- Y6CuTe5 [C2/m]: r2SCAN+rVV10 optical absorption per unit volume of a small spherical particle in water between 400 and 700 nm 13 μm²/μm³, optical absorption per unit volume of a small spherical particle in water between 700 and 1350 nm 12 μm²/μm³